Simulation summary

Task: estimate the r²SCAN result for La3AgAl3Ge2 (P-62m).
Answer: nearest neighbours (Ag–Al) 2.80 Å, nearest neighbours (Al–Ge) 2.92 Å and nearest neighbours (La–Ag) 3.05 Å

Q: What does r2SCAN+rVV10 give for GeRbScSe3 (#11)?
A: The nearest neighbours (Ge–Se) is 2.44 Å, the nearest neighbours (Sc–Se) is 2.66 Å and the nearest neighbours (Rb–Se) is 3.40 Å.

Q: What does r²SCAN give for K4SnO3 (Pbca)?
A: The nearest neighbours (Sn–O) is 2.05 Å and the nearest neighbours (K–O) is 2.62 Å.

Task: estimate the r²SCAN result for Rh4Sb3Sn (#6).
Answer: nearest neighbours (Rh–Sb) 2.59 Å and nearest neighbours (Rh–Sn) 2.63 Å

Q: What does r²SCAN give for K3Na2O6Pu (#12)?
A: The nearest neighbours (Pu–O) is 2.02 Å, the nearest neighbours (Na–O) is 2.44 Å and the nearest neighbours (K–O) is 2.62 Å.

Q: What does r²SCAN give for F11LiRaZr2 (#87)?
A: The nearest neighbours (Li–F) is 1.95 Å, the nearest neighbours (Zr–F) is 2.00 Å and the nearest neighbours (Ra–F) is 2.90 Å.

Q: What does r²SCAN give for HfMgTa (#67)?
A: The nearest neighbours (Ta–Ta) is 2.79 Å, the nearest neighbours (Hf–Ta) is 2.89 Å and the nearest neighbours (Mg–Mg) is 2.98 Å.

Task: estimate the r²SCAN result for MgRhZn2 (#123).
Answer: nearest neighbours (Mg–Rh) 2.71 Å and nearest neighbours (Zn–Zn) 2.71 Å

Q: What does r2SCAN+rVV10 give for KSe2SnTl (#12)?
A: The nearest neighbours (Sn–Se) is 2.63 Å, the nearest neighbours (Tl–Se) is 3.00 Å and the nearest neighbours (K–Se) is 3.26 Å.

Task: estimate the r2SCAN+rVV10 result for CdInP2Rb (#12).
Answer: nearest neighbours (In–P) 2.54 Å, nearest neighbours (Cd–P) 2.58 Å and nearest neighbours (Rb–P) 3.38 Å

Q: What does r²SCAN give for Ca3PdSn3 (#12)?
A: The nearest neighbours (Pd–Sn) is 2.69 Å, the nearest neighbours (Sn–Sn) is 2.89 Å and the nearest neighbours (Ca–Sn) is 3.20 Å.

Q: What does r2SCAN+rVV10 give for C14H12O2 (P-1)?
A: The nearest neighbours (C–H) is 1.08 Å, the nearest neighbours (C–O) is 1.22 Å and the nearest neighbours (C–C) is 1.33 Å.

Q: What does r²SCAN give for Au2O16S4Zn (#43)?
A: The nearest neighbours (S–O) is 1.43 Å, the nearest neighbours (Au–O) is 1.98 Å and the nearest neighbours (Zn–O) is 2.04 Å.

Task: estimate the r2SCAN+rVV10 result for BeHP (#12).
Answer: nearest neighbours (P–H) 1.41 Å and nearest neighbours (Be–P) 2.17 Å

Q: What does r2SCAN+rVV10 give for FrRbTe (#62)?
A: The nearest neighbours (Rb–Te) is 3.59 Å and the nearest neighbours (Fr–Te) is 3.91 Å.

Task: estimate the r2SCAN+U+rVV10 result for Cr3TeI6Br (P3m1).
Answer: nearest neighbours (Cr–Br) 2.68 Å, nearest neighbours (Cr–Te) 2.72 Å and nearest neighbours (Cr–I) 2.75 Å

Q: What does r2SCAN+rVV10 give for RbSe2Y (#194)?
A: The nearest neighbours (Y–Se) is 2.88 Å and the nearest neighbours (Rb–Se) is 3.40 Å.

Q: What does r²SCAN give for CoNb2Zr (#11)?
A: The nearest neighbours (Nb–Co) is 2.47 Å and the nearest neighbours (Zr–Co) is 2.64 Å.

Task: estimate the r2SCAN+U result for F6LiMgW (#163).
Answer: nearest neighbours (Mg–F) 1.99 Å, nearest neighbours (W–F) 2.08 Å and nearest neighbours (Li–F) 2.12 Å

Q: What does r²SCAN give for EuF6Pu (#225)?
A: The nearest neighbours (Pu–F) is 2.23 Å and the nearest neighbours (Eu–F) is 2.32 Å.

Task: estimate the r2SCAN+rVV10 result for Al2RhC4O4Cl7 (P-1).
Answer: nearest neighbours (C–O) 1.13 Å, nearest neighbours (Rh–C) 1.95 Å and nearest neighbours (Al–Cl) 2.11 Å

Q: What does r²SCAN give for Ag2O7P2Pd (#15)?
A: The nearest neighbours (P–O) is 1.50 Å, the nearest neighbours (Pd–O) is 2.02 Å and the nearest neighbours (Ag–O) is 2.31 Å.

Q: What does r²SCAN give for IrRuYZr (#99)?
A: The nearest neighbours (Zr–Ru) is 2.80 Å, the nearest neighbours (Zr–Ir) is 2.83 Å and the nearest neighbours (Y–Ir) is 2.98 Å.

Q: What does r2SCAN+rVV10 give for Au2K2P2Se6 (#12)?
A: The nearest neighbours (P–Se) is 2.14 Å, the nearest neighbours (Au–Se) is 2.42 Å and the nearest neighbours (K–Se) is 3.35 Å.

Task: estimate the r2SCAN+rVV10 result for AuK3P2Rb2 (#194).
Answer: nearest neighbours (Au–P) 2.38 Å, nearest neighbours (K–Au) 3.26 Å, nearest neighbours (K–P) 3.29 Å and nearest neighbours (Rb–P) 3.38 Å

Task: estimate the r²SCAN result for Mg2Ni15Sr2 (#166).
Answer: nearest neighbours (Ni–Ni) 2.40 Å, nearest neighbours (Mg–Mg) 2.55 Å and nearest neighbours (Sr–Ni) 3.00 Å

Q: What does r2SCAN+rVV10 give for C22H28Cl6O9 (#160)?
A: The nearest neighbours (H–O) is 0.99 Å, the nearest neighbours (C–H) is 1.08 Å, the nearest neighbours (C–O) is 1.42 Å and the nearest neighbours (C–Cl) is 1.78 Å.

Q: What does r²SCAN give for YNiSi3 (Cmmm)?
A: The nearest neighbours (Ni–Si) is 2.26 Å and the nearest neighbours (Y–Si) is 2.97 Å.

Q: What does r²SCAN give for Al2MnNi (#123)?
A: The nearest neighbours (Ni–Al) is 2.48 Å and the nearest neighbours (Mn–Al) is 2.64 Å.

Task: estimate the r²SCAN result for Cs2F6Li2Zn (#166).
Answer: nearest neighbours (Li–F) 1.78 Å, nearest neighbours (Zn–F) 2.06 Å and nearest neighbours (Cs–F) 3.07 Å

Task: estimate the r2SCAN+rVV10 result for ordered FrI0.4Cl0.6 (#12).
Answer: nearest neighbours (Fr–Cl) 3.41 Å and nearest neighbours (Fr–I) 3.97 Å

Q: What does r²SCAN give for CuF3Fr (#127)?
A: The nearest neighbours (Cu–F) is 1.84 Å and the nearest neighbours (Fr–F) is 3.11 Å.